crystal & space group & case & method & remark & result \\
\hline
hexagonal ZnO(0001)A covered by hexagonal WS$_{2}$(0001) & - & - & r2SCAN+rVV10 with HSE06 band edges & - & ΔE$_{v}$ (film relative to the substrate) 0.02 eV; ΔE$_{c}$ (film relative to the substrate) -1.00 eV \\
monoclinic Rb$_{2}$PbUSe$_{4}$ & P2/m, No. 10 & - & r2SCAN+rVV10 shifted to the HSE06 gap & - & n(589 nm) nearly ⊥ ab 2.32; principal refractive index at 589 nm (5° from a) 2.60; index of refraction for b-polarized light (589 nm) 2.63 \\
scheelite-type barium tungstate & I4$_{1}$/a, No. 88 & holes & HSE06 with spin–orbit coupling & - & absolute Seebeck coefficient S(T = 600 K) at doping level N = 1e+18 cm⁻³ 826 uV/K; absolute Seebeck coefficient S(T = 600 K) at doping level N = 1e+19 cm⁻³ 627 uV/K; absolute Seebeck coefficient S(T = 600 K) at doping level N = 1e+20 cm⁻³ 430 uV/K; absolute Seebeck coefficient S(T = 600 K) at doping level N = 1e+21 cm⁻³ 235 uV/K \\
tetragonal Ag$_{2}$HgGeS$_{4}$ & I-42m, No. 121 & F$_{S}$ center, at the allowed chemical potentials that minimize its formation energy & r2SCAN with HSE06 band edges & - & defect formation enthalpy with the Fermi energy at midgap 0.42 eV \\
tetragonal In$_{2}$Se$_{5}$ & I4/m, No. 87 & absolute temperature 300 K & r2SCAN+rVV10 & - & median mean free path (MFP) of heat-conducting phonons 44 nm; v$_{median}$ of heat-carrying phonons 1.7 km/s; τ$_{median}$ of heat-conducting phonons 22 ps \\
La2WN4 & Fddd & at 300 K & r2SCAN meta-GGA & - & phonon frequency below which 50% of the heat is carried 49 cm⁻¹; phonon frequency below which 90% of the heat is carried 136 cm⁻¹ \\
triclinic CuV$_{6}$O$_{15}$ & P1, No. 1 & - & r2SCAN+U & - & effective mass of electrons 5.30 m_e \\
orthorhombic V$_{11}$Ir & Immm, No. 71 & - & r2SCAN meta-GGA & - & ⟨V$_{Bader}$⟩(V) 12.4 Å^3; ⟨V$_{Bader}$⟩(Ir) 22.4 Å^3 \\
Pb5S2I6 & C2/m & - & r2SCANh & - & heat of formation -0.8 eV per atom \\
HoSI & Pmmn & - & r2SCAN+rVV10 and r2SCAN & - & most intense Raman peak 160 cm⁻¹; area fraction of the most intense Raman line in per cent 40; differential Raman cross section per unit volume of the strongest line 390 ×10⁻⁹ per cm per sr; combined scattering efficiency of all Raman-active modes 970 ×10⁻⁹ per cm per sr; average electronic dielectric constant 4.59 \\
rhombohedral HgIrF$_{6}$ & R-3, No. 148 & - & optB86b-vdW & doubtful: it includes the strain energy of another functional's geometry & heat of formation -1.5 eV per atom \\
MnRb₃H₈ & P6₃mc, no. 186 & - & r2SCAN meta-GGA & - & energy above hull (E$_{hull}$) 35 meV per atom; E$_{coh}$ 2.18 eV per atom; calculated density 2.81 g cm⁻³ \\
periclase (magnesium oxide) & - & Li$_{Mg}$-Li$_{Mg}$ pair & r2SCAN meta-GGA & - & lowest calculated energy vs. the NN pair (charge -2, separation 4.21 Å) -0.09 eV \\
VMnFe2 & Fm-3m & - & r2SCAN meta-GGA & - & magnetization M 1.4 μB per atom \\
cubic LiHfNiAl & F-43m, No. 216 & - & r2SCAN meta-GGA & - & volume 14 Å3/atom \\
monoclinic AgGaOS & P2$_{1}$/c, No. 14 & - & r2SCAN meta-GGA & - & largest component of the Pockels tensor 0.00 pm/V; largest EO figure of merit n³r 0.00 pm/V; maximum electro-optic figure of merit n³r/ε (ε along the field) 0.00 pm/V \\
Ba3(BO3)P & P63/mmc & - & r2SCAN meta-GGA & - & O 2p orbital occupancy per atom 5.1; O 2p-band center vs. VBM (occupied states) -4.24 eV \\
Pm-3m TiIr3(100) on I4/mmm Mn2Au(001) & - & - & r2SCAN+rVV10 & - & work of separation 4.19 J/m^2; minimum distance across the interface d$_{min}$ 2.40 Å; contact potential across the interface 1.14 eV \\
tetragonal Rb$_{2}$NpF$_{8}$ & I4/mmm, No. 139 & - & r2SCAN meta-GGA & - & saturation magnetisation μ_0M_s 0.048 T \\
TmRh3C & Pm-3m & - & r2SCAN meta-GGA & - & density of states at the Fermi energy 0.081 per eV per atom \\
orthorhombic MgF$_{2}$ (magnesium fluoride) & Pbcn, No. 60 & Zn$_{Mg}$ center, at the allowed chemical potentials that minimize its formation energy & r2SCAN with HSE06 band edges & further charges may be stable & formation energy E$_{f}$ of the defect with charge +1 for a Fermi level at the top of the valence band -2.17 eV; formation energy E$_{f}$ of the defect with charge -1 for a Fermi level at the top of the valence band 9.58 eV; formation energy E$_{f}$ of the defect with charge -2 for a Fermi level at the top of the valence band 18.99 eV \\
tetragonal UNF & P4/nmm, No. 129 & - & r2SCAN meta-GGA & - & valence-band separation E$_{v1}$ − E$_{v2}$ within the VBM spin channel 0.00 eV \\
triclinic SrWON$_{2}$ & P1, No. 1 & V$_{N}$ center, 1a site (0.26, 0.71, 0.74), in equilibrium with the host's decomposition products & r2SCAN with HSE06 band edges & further charges may be stable & formation energy E$_{f}$ of the defect with charge +3 for a Fermi level at the top of the valence band -2.23 eV; formation energy E$_{f}$ of the defect with charge +2 for a Fermi level at the top of the valence band -1.23 eV; formation energy E$_{f}$ of the defect with charge +1 for a Fermi level at the top of the valence band -0.21 eV; formation energy E$_{f}$ of the defect with charge 0 for a Fermi level at the top of the valence band 1.20 eV \\
monoclinic KAgCdS$_{2}$ & P2/c, No. 13 & - & DFT (PBEsol) & - & softest optical mode frequency at q = 0 (negative if unstable) 23.78 cm⁻¹; one-third of the trace of the high-frequency dielectric tensor 5.020; long-wavelength index of refraction (isotropic average) 2.241 \\
Th2OsInPb & P21/m & - & r2SCAN meta-GGA & - & density of states at the Fermi energy 0.61 per eV per atom \\
tetragonal Fr$_{2}$SnAt$_{2}$Cl$_{2}$ & I4/mmm, No. 139 & - & r2SCAN+rVV10 & - & mean Bader effective charge Q$_{B}$ of Fr 0.83 e; mean Bader effective charge Q$_{B}$ of Sn 1.15 e; mean Bader effective charge Q$_{B}$ of At -0.65 e; mean Bader effective charge Q$_{B}$ of Cl -0.76 e \\
monoclinic ordered Hg$_{0.5}$Zn$_{0.5}$S & Cm, No. 8 & N$_{S}$ center, Wyckoff position 2a at (0.93, 0, 0.32), chemical potentials most favourable to the defect & r2SCAN with HSE06 band edges & - & formation energy E$_{f}$ of the defect with charge +3 for a Fermi level at the top of the valence band 3.29 eV; formation energy E$_{f}$ of the defect with charge +2 for a Fermi level at the top of the valence band 3.47 eV; formation energy E$_{f}$ of the defect with charge -1 for a Fermi level at the top of the valence band 4.36 eV \\
Mn₂K₂RbF₇ & I4/mmm, no. 139 & - & r2SCAN with spin–orbit coupling & - & magnetocrystalline anisotropy constant 0.032 MJ/m³; magnetic anisotropy ΔE 0.019 meV per magnetic atom \\
BiCdCl & Cm & - & r2SCAN shifted to the HSE06 gap with spin–orbit coupling & - & calculated absorption onset energy minus bandgap 0.14 eV; photon energy at which the direct absorption coefficient reaches 10 μm⁻¹ 1.16 eV; direct contribution to the absorption coefficient at 589 nm 22 per μm; ideal solar cell efficiency η (thickness L = 0.5 μm, direct absorption) 9.6 % \\
tetragonal CsCa$_{2}$Cr$_{2}$H$_{11}$ & I4/mmm, No. 139 & - & r2SCAN meta-GGA & - & conduction-band density-of-states effective mass 1.7 m_e; effective density of states in the conduction band at 300 K 5.4e+19 cm^-3; splitting between the lowest CB and the next like-spin CB 0.27 eV; hole mass 12 m_e; m*$_{DOS}$,h 23 m_e; VB effective density of states at 300 K 2.8e+21 cm^-3 \\
(001)-oriented tetragonal Cu$_{4}$MnTe$_{4}$ surface & I-42m, No. 121 & film 17.7 angstroms in thickness & r2SCAN meta-GGA & doubtful: it includes the strain energy of another functional's geometry & γ$_{surf}$ 0.5 J/m^2 \\
monoclinic Rb$_{3}$K$_{2}$PuO$_{6}$ & C2/m, No. 12 & - & r2SCAN+U & - & energy above hull (E$_{hull}$) 0.0 meV per atom; calculated density 4.90 g cm⁻³ \\